Task: estimate the r²SCAN+U result for NiLuCsO3 [Cmcm, no. 63].
Answer: energy above the ground-state hull 78 meV/atom and mass density 6.57 g/cm³